Calculated properties

According to vdW-DF3-opt2, SrCaCo4As4 (I422) has a conventional cell volume (20 atoms) of 328.6 Å³.
According to PBEsol, TiCoCuAl (Pmmm) has a unit cell volume (4 atoms) of 50.63 Å³ and a volume per atom of 12.66 Å³.